Simulation summary

When trigonal Al₂Ba₂O₉SnSr in #164 (biaxially strained by +0.75% in the (0001) plane) is calculated with r2SCAN, the volume is 12.5 Å³ per atom.
When orthorhombic Ag₄CaP₂ in #65 (biaxially strained by +0.8% in the (001) plane) is calculated with r2SCAN, the volume is 18.5 Å³ per atom.
When monoclinic As₄Gd₂SrTh in #13 is calculated with r2SCAN+rVV10, the volume is 27.1 Å³ per atom.
We ran LDA on Cu2CdSiSe2Te2 in Fmm2 and found that its volume is 23.8 Å³ per atom.